Simulation summary

r2SCAN+rVV10 predicts that glassy Si–Ge–Al–O (26.4 at.% Si, 4.1 at.% Ge, 3.4 at.% Al and 66.1 at.% O) (remark: a learned potential made the glass) has a S$_{vib}$(300 K) of 1.77 k_B per atom and an E$_{ZPE}$ of 101 meV atom⁻¹. r2SCAN predicts that Ti4SnPN2 in P-6m2 has an energy above the hull (EAH) of 86 meV atom⁻¹, an atomization energy per atom of 5.74 eV atom⁻¹, a N(E$_F$) of 0.53 per eV per atom, an unrenormalized Sommerfeld coefficient γ$_0$ of 9.92 mJ/(mol K²), a density of 5.78 g/cm³ and a ΔH$_f$ (incl. SOC) of -1.367 eV atom⁻¹. PET-OMAD-S (machine-learned potential) predicts that PbSe in P6$_3$/mmc has a lowest ω$_{opt}$(Γ) (< 0 if imaginary) of 34.42 cm⁻¹, a directionally averaged linear coefficient of thermal expansion (CTE) at 300 K of 22.71 ×10⁻⁶ K⁻¹, a linear thermal expansion coefficient perpendicular to the c axis at 300 K of 22.98 ×10⁻⁶ K⁻¹, a c-axis coefficient of thermal expansion (CTE) at 300 K of 22.16 ×10⁻⁶ K⁻¹, a Gruneisen gamma at 300 K of 2.150 and a molar heat capacity at constant pressure and 300 K of 51.40 J/(mol K). Experiment gives PbSe (Fm-3m) a linear thermal expansion coefficient of 19.4 10⁻⁶/K (298 K) and a heat capacity of 50.2 J/(mol K). Experiment gives PbSe (NaCl type, Fm-3m) a Grüneisen parameter of 1.65. Experiment gives PbSe (cubic, Fm-3m) a linear thermal expansion coefficient of 19.4 10⁻⁶/K (300 K). r2SCAN predicts that Ti$_4$V$_9$Al$_{11}$ in Cmmm has an energy above the hull (EAH) of 93 meV atom⁻¹, an atomization energy per atom of 4.46 eV atom⁻¹, a N(E$_F$) of 0.55 per eV per atom, an unrenormalized Sommerfeld coefficient γ$_0$ of 31.0 mJ/(mol K²) and a density of 4.34 g/cm³. r2SCAN predicts that Hf$_4$ZrN$_6$ in Cmcm has an energy above the hull (EAH) of 24 meV atom⁻¹, an atomization energy per atom of 7.33 eV atom⁻¹, a N(E$_F$) of 0.23 per eV per atom, an unrenormalized Sommerfeld coefficient γ$_0$ of 5.9 mJ/(mol K²), a density of 11.26 g/cm³ and a ΔH$_f$ (incl. SOC) of -1.881 eV atom⁻¹. PBEsol+DMFT predicts that SrRu$_2$GeP in I4mm has a Sommerfeld coefficient γ of 5.685 mJ/(mol K²). r2SCAN gives CaPd$_6$Ag$_5$ in Immm an energy above the hull (EAH) of 42 meV atom⁻¹, an atomization energy per atom of 3.62 eV atom⁻¹, a N(E$_F$) of 0.36 per eV per atom, an unrenormalized Sommerfeld coefficient γ$_0$ of 10.2 mJ/(mol K²) and a density of 10.16 g/cm³. PBEsol+DMFT gives FeHfSb$_2$ in P$\bar{3}$m1 a Sommerfeld coefficient γ of 8.484 mJ/(mol K²). PBEsol gives ordered AlAs$_{0.5}$Sb$_{0.5}$ in P3m1 an entropy at 298.15 K of 62.04 J/(mol K). r2SCAN gives pyrochlore Sm$_2$Sn$_2$O$_7$ a C$_V$ at 50 K of 35 J/(mol K), a C$_V$ at 100 K of 92 J/(mol K), a C$_V$ at 200 K of 173 J/(mol K), a C$_V$ at 298 K of 214 J/(mol K), a C$_V$ at 600 K of 256 J/(mol K) and a C$_V$ at 1000 K of 267 J/(mol K). PBEsol predicts that PtCu$_3$ in P6$_3$/mmc has an entropy at 298.15 K of 137.24 J/(mol K). r2SCAN+rVV10 predicts that InP$_2$S$_6$ in R3 has an energy above the hull (EAH) of 91 meV atom⁻¹, an atomization energy per atom of 3.47 eV atom⁻¹, a N(E$_F$) of 0.57 per eV per atom, an unrenormalized Sommerfeld coefficient γ$_0$ of 12.06 mJ/(mol K²) and a density of 3.00 g/cm³. r2SCAN predicts that LaAu$_4$Ge in Cmcm has an energy above the hull (EAH) of 96 meV atom⁻¹, an atomization energy per atom of 4.04 eV atom⁻¹, a N(E$_F$) of 0.31 per eV per atom, an unrenormalized Sommerfeld coefficient γ$_0$ of 4.44 mJ/(mol K²), a density of 13.36 g/cm³ and a ΔH$_f$ (incl. SOC) of -0.463 eV atom⁻¹. r2SCAN predicts that Ca$_3$Pd$_2$Au$_2$Ge$_4$ in Immm has an energy above the hull (EAH) of 31 meV atom⁻¹, an atomization energy per atom of 4.08 eV atom⁻¹, a N(E$_F$) of 0.48 per eV per atom, an unrenormalized Sommerfeld coefficient γ$_0$ of 12.3 mJ/(mol K²), a density of 7.31 g/cm³ and a ΔH$_f$ (incl. SOC) of -0.740 eV atom⁻¹. r2SCAN gives Ag4CuF7 in C2/m an energy above the hull (EAH) of 37 meV atom⁻¹, an atomization energy per atom of 3.15 eV atom⁻¹, a N(E$_F$) of 0.33 per eV per atom, an unrenormalized Sommerfeld coefficient γ$_0$ of 9.2 mJ/(mol K²) and a density of 6.50 g/cm³. PBEsol+DMFT predicts that ZrVSi in P$\bar{6}$2m (lattice parameters set to ZrTiSi values) has a Sommerfeld coefficient γ of 27.267 mJ/(mol K²). r2SCAN gives Co2NbIn in P4/mmm an energy above the hull (EAH) of 59 meV atom⁻¹, an atomization energy per atom of 4.65 eV atom⁻¹, a N(E$_F$) of 0.47 per eV per atom, an unrenormalized Sommerfeld coefficient γ$_0$ of 4.40 mJ/(mol K²) and a density of 9.00 g/cm³. PBEsol+DMFT predicts that the (10-11) surface of Co4Pd in R-3m (4.4 Å film) has a Sommerfeld coefficient γ of 155.55 mJ/(mol K²). PBEsol+DMFT gives Zr2Ta3NbN2 in P4mm a Sommerfeld coefficient γ of 10.752 mJ/(mol K²). r2SCAN gives SrMg2N2 in P-3m1 a lowest ω$_{opt}$(Γ) (< 0 if imaginary) of 139.9 cm⁻¹, a directionally averaged linear coefficient of thermal expansion (CTE) at 300 K of 10.63 ×10⁻⁶ K⁻¹, a linear thermal expansion coefficient perpendicular to the c axis at 300 K of 9.221 ×10⁻⁶ K⁻¹, a c-axis coefficient of thermal expansion (CTE) at 300 K of 13.44 ×10⁻⁶ K⁻¹, a Gruneisen gamma at 300 K of 1.417 and a molar heat capacity at constant pressure and 300 K of 101.60 J/(mol K). r2SCAN predicts that SbOF$_3$ in P2$_1$2$_1$2$_1$ has a vibrational entropy S$_{vib}$ at T = 50 K of 10.0 J/(mol K), a vibrational entropy S$_{vib}$ at T = 100 K of 33.0 J/(mol K), a vibrational entropy S$_{vib}$ at T = 200 K of 78.0 J/(mol K), a vibrational entropy S$_{vib}$ at T = 298 K of 114.0 J/(mol K), a vibrational entropy S$_{vib}$ at T = 600 K of 189.5 J/(mol K) and a vibrational entropy S$_{vib}$ at T = 1000 K of 250.5 J/(mol K). PBEsol+DMFT predicts that Ti$_6$Nb$_2$Pd$_3$Pt in I4mm has a Sommerfeld coefficient γ of 44.54 mJ/(mol K²). PBEsol+DMFT gives Hf$_3$Co$_4$Ga in P4/mmm a Sommerfeld coefficient γ of 26.432 mJ/(mol K²). r2SCAN predicts that epsilon-Mn$_4$N has a C$_V$ at 50 K of 20.5 J/(mol K), a C$_V$ at 100 K of 59.5 J/(mol K), a C$_V$ at 200 K of 93.0 J/(mol K), a C$_V$ at 298 K of 106.5 J/(mol K), a C$_V$ at 600 K of 119.5 J/(mol K) and a C$_V$ at 1000 K of 122.5 J/(mol K). Measurements on Mn4N (Pm-3m) find a heat capacity of 31.254 cal/(mol K) (298 K).